Calculated properties

According to a learned potential, harmonic, at constant volume, without any electrons' part, on a structure that the potential relaxed and DFT didn't, HfTaWB₄ (No. 44) has a harmonic heat capacity at 298 K by a learned potential of 122.5 J/(mol K). At the DFT (r2SCAN) level, SrAu₂P (No. 119) shows an energy above hull of 45 meV/atom, a cohesive energy of 3.75 eV/atom, a states at Fermi level of 0.52 per eV per atom, an unenhanced Sommerfeld coefficient of 4.92 mJ/(mol K²), a density of 9.24 g/cm³ and a formation energy with spin-orbit coupling of -0.759 eV/atom. According to DFT (r2SCAN), Ce₄NiOS₆ (No. 186) has an energy above hull of 30 meV/atom, a cohesive energy of 5.71 eV/atom, a states at Fermi level of 0.44 per eV per atom, an unenhanced Sommerfeld coefficient of 12.4 mJ/(mol K²) and a density of 5.49 g/cm³. According to DFT (r2SCAN), BaO₂ (No. 15) has an isochoric heat capacity (50 K) of 19.8 J/(mol K), an isochoric heat capacity (100 K) of 42.0 J/(mol K), an isochoric heat capacity (200 K) of 58.5 J/(mol K), an isochoric heat capacity (298 K) of 64.2 J/(mol K), an isochoric heat capacity (600 K) of 71.1 J/(mol K) and an isochoric heat capacity (1000 K) of 73.2 J/(mol K). Experimentally, BaO2 (I4/mmm) has a heat capacity of 67.3 J/(mol K) (298.15 K).